Simulation summary

Ga₂S₂Te (space group I4₁md, no. 109) by hybrid DFT (HSE06) => cell volume (Z = 4) 524.2 Å³
Ca₂ZrO₄ (space group Pbam, no. 55) by PBE0 => cell volume V 185.1 Å³, number of atoms in the cell 14